First-principles data

With diffusion Monte Carlo on cohesion (with LDA's fixed nodes, against r²SCAN), we obtain for CaMg(BO3)F in Pnma, No. 62 a DMC correction to E_coh of -0.12 eV per atom.
With diffusion Monte Carlo on cohesion (with LDA's fixed nodes, against r²SCAN), we obtain for Si2CNF in P3m1 a DMC correction to E_coh of 0.03 eV per atom.
With diffusion Monte Carlo on cohesion (with LDA's fixed nodes, against r²SCAN), we obtain for alpha-boron suboxide a DMC correction to E_coh of -0.17 eV per atom.
With diffusion Monte Carlo on cohesion (with LDA's fixed nodes, against r²SCAN), we obtain for BaSr2O3 in Fddd a DMC correction to E_coh of -0.11 eV per atom.